Simulation summary

| Crystal | Symmetry | Case | Functional | Result |
|---|---|---|---|---|
| CuAuPd₆ | P4/mmm | +2.4% uniaxial strain along [001], other dimensions held | DFT-LDA | density of states within about 0.2 eV of the Fermi energy 1.092 states/eV per atom |
| FeScC₂ | Amm2 | on the lattice of ErFeC2 | LDA+U | density of states within about 0.2 eV of the Fermi energy 0.755 states/eV per atom; average band velocity magnitude at E_F 2.096 10⁵ m/s; spin polarization near the Fermi level -5.00 %; highest spin magnetic moment among all atomic sites 0.293 μ_B |
| VCsI₆ | C2/m | - | TASK | density of states within about 0.2 eV of the Fermi energy 0.779 states/eV per atom; spin polarization near the Fermi level 50.37 %; highest spin magnetic moment among all atomic sites 1.879 μ_B |
| Ni₂Al₃ | Immm | - | optB88-vdW | density of states within about 0.2 eV of the Fermi energy 0.424 states/eV per atom |